DFT results

ordered Mg0.5Cd0.5SiAs2 in No. 82 | r2SCAN + SOC | Seebeck coefficient at zero doping and 900 K with 1/τ(E) ∝ DOS(E) -642 μV K⁻¹